DFT results

r²SCAN+rVV10 predicts that CuH<sub>2</sub>C<sub>10</sub>O<sub>4</sub>F<sub>12</sub> (space group P-1) has an energy offset ΔE to the next same-spin valence band of 0.42 eV and an energy offset to the valence-band maximum of the other spin channel of 0.31 eV.